Calculated properties

Cs2NaAu2 in C2/c was studied in r2SCAN, where its interband imaginary permittivity ε″ at 3 eV equals 4.1 and its interband imaginary permittivity ε″ at 5 eV equals 3.6.
BiTeCl in P6$_3$mc, No. 186 was studied in r2SCAN + SOC (remark: The undoped crystal's own electrons and holes change the coefficient by 10 μV/K or more up to 10¹⁸ per cm³ at 600 K and up to 10¹⁹ at 900 K, and the second set's often at heavier doping and lower temperature too. Those values, of which some even have their sign reversed, hang on the gap, and on giving electrons and holes the same relaxation time. r2SCAN usually makes a gap too narrow. HSE06 gives these bands a gap of 0.78 eV), where its intrinsic S at T = 300 K (DOS scattering model) equals -766 uV/K, its intrinsic S at T = 600 K (DOS scattering model) equals -432 uV/K and its intrinsic S at T = 900 K (DOS scattering model) equals -311 uV/K.
Within r2SCAN, La$_2$O in P4/mmm, No. 123 is found to have a scattering efficiency of the strongest Raman line of 0 ×10⁻⁹ per cm per sr and a total Raman scattering efficiency of 0 ×10⁻⁹ per cm per sr.
Within r2SCAN, Hf$_3$TiIn in Imm2, No. 44 (+1% uniaxial deformation along [100]) is found to have an electronic DOS in a window of about ±0.2 eV centered on the Fermi energy of 0.937 states/eV per atom, a ΔE vs. the undeformed cell of 0.400 meV atom⁻¹ and a uniaxial stress (tension positive) of 0.630 GPa.
Ta$_6$Nb$_5$Sb in Immm, No. 71 was studied in r2SCAN, where its occupation n_5p per Sb atom equals 3.4 and its occupied Sb 5p band center relative to the Fermi level equals -4.46 eV.
Within PBEsol, Cr$_6$CN$_3$ in R3, No. 146 is found to have a bulk modulus B$_0$ of 325 GPa.
Within r2SCAN, LaPt$_3$Ga$_4$ in P4/mmm, No. 123 is found to have an average QTAIM charge of La of 1.70 e, an average QTAIM charge of Pt of -1.37 e and an average QTAIM charge of Ga of 0.61 e.
Within r2SCAN+U, AlV$_2$O$_4$ in I4$_1$/amd, No. 141 is found to have a spin polarisation of the current along its most favourable direction of 76 %, a max. AM spin splitting of 0.96 eV and a mean altermagnetic spin-splitting energy ⟨ΔE⟩ of 0.095 eV.
Within r2SCAN, Nd$_3$Os$_2$O$_{10}$ in C2/m, No. 12 is found to have a net magnetic moment excluding 4f moments of 0.00 μB per formula unit.
Ti$_2$CoIr$_2$PdAl$_2$ in P$\bar{4}$m2, No. 115 was studied in r2SCAN, where its average QTAIM charge of Ti equals 1.53 e, its average QTAIM charge of Co equals -0.60 e, its average QTAIM charge of Ir equals -2.62 e, its average QTAIM charge of Pd equals -1.10 e and its average QTAIM charge of Al equals 1.94 e.
rock-salt DyS was studied in r2SCAN (remark: metallic, and in good metals electrons carry most of the heat), where its Pugh's ratio B/G equals 2.16, its longitudinal wave speed c$_L$ equals 4.70 km/s, its transverse sound velocity equals 2.51 km/s, its mean sound velocity v$_m$ equals 2.81 km/s, its Debye temperature T$_D$ equals 304 K and its minimum lattice contribution to the thermal conductivity equals 0.72 W/m·K.
AuPt on amorphous HfSiO4 was studied in r2SCAN (remark: a learned potential made the glass), where its workfunction of the detached gate metal equals 5.23 eV and its unrelaxed W$_{ad}$ equals 0.457 J m-2.
SrGaWO$_5$ in C2/c, No. 15 was studied in r2SCAN+U (remark: has imaginary modes; without LO-TO splitting), where its highest-frequency Γ mode without LO–TO splitting equals 843 1/cm.
MgZnCdBeSe4 in No. 82 was studied in MACE-MPA-0 (machine-learned potential), where its single-crystal elastic constant C44 equals 33.36 GPa, its Poisson's ratio (Voigt–Reuss–Hill average) equals 0.308, its polycrystalline longitudinal sound velocity equals 4.344 km/s, its shear sound speed (polycrystalline) equals 2.288 km/s and its Debye characteristic temperature from elastic data equals 263.8 K.
CuBi in Pmma, No. 51 was studied in r2SCAN+rVV10, where its cell volume per atom equals 22 Å³/atom.
Within PET-OMAD-S (machine-learned potential), AuCuBr$_6$ in P$\bar{3}$, No. 147 is found to have a bulk modulus B$_0$ of 21 GPa.
Within r2SCAN+rVV10, Ag (110) grown on BeSiN$_2$ (010) (remark: this method failed a lab check: work of separation) is found to have a work of separation of 1.14 J m-2.
CsLiPt8Cd2In13 in P4/nmm was studied in r2SCAN+rVV10, where its cell volume per atom equals 22 Å³/atom.
Within r2SCAN+rVV10, TeAt$_2$ in P1, No. 1 is found to have an occupation n_5s per Te atom of 1.9, a centre of gravity of the occupied Te 5s states with respect to the top of the valence band of -11.02 eV, an occupation n_5p per Te atom of 3.9, a centre of gravity of the occupied Te 5p states with respect to the top of the valence band of -2.84 eV, an occupation n_6p per At atom of 5.0 and a centre of gravity of the occupied At 6p states with respect to the top of the valence band of -1.76 eV.
Within r2SCAN, LaFeNi in Imma, No. 74 is found to have a shear modulus of 26.9 GPa, a Young's modulus of elasticity of 73.1 GPa, a transverse contraction ratio of 0.36, a density of 8.05 g/cm^3, a bulk modulus of elasticity of 85.8 GPa and a universal anisotropy factor A$_U$ of 0.80.
Within r2SCAN, Si$_{0.94}$Ti$_{0.06}$O$_{1.263}$N$_{0.491}$ glass (remark: a learned potential made the glass) is found to have a formation energy E$_f$ of -2.320 eV/atom.
Within r2SCAN + SOC, K$_2$MnF$_5$ in C2/c, No. 15 is found to have a local orbital moment on Mn with [0.01 0 1] as the spin quantisation axis of -0.026 μB.
A neutral lanthanum-site vacancy (V$_{\mathrm{La}}$) in La$_2$IrSi$_3$ in Fddd, No. 70 (lanthanum-rich environment) was studied in r2SCAN+rVV10, where its formation energy equals 5.2 eV.
Within r2SCAN+D3(BJ), GaCl$_2$Br in C2/m, No. 12 (at p = 1.5 GPa) is found to have a cell length a of 11.49 Å, a b of 6.666 Å, a cell parameter along the c axis of 6.920 Å, a density of 3.363 g/cm^3, a mean NN distance of 2.193 Å and a minimum first-shell distance around Br of 2.261 Å.